{"compound": "Mn(N2H4)(SO4)", "space_group": "Pccn", "method": "r²SCAN shifted to the HSE06 gap", "refractive index at long wavelengths": 1.61, "electronic permittivity": 2.60, "refractive index at 589 nm": 1.62, "birefringence at long wavelengths": 0.038, "birefringence at 589 nm": 0.040, "Abbe number": 73}
{"compound": "KPb2CrBr8", "space_group": "P2/m", "method": "r²SCAN+U+rVV10 shifted to the HSE06 gap", "refractive index at long wavelengths": 2.11, "electronic permittivity": 4.44, "refractive index at 589 nm": 2.27, "birefringence at long wavelengths": 0.040, "birefringence at 589 nm": 0.108, "onset of direct absorption at 1 per μm [eV]": 2.45}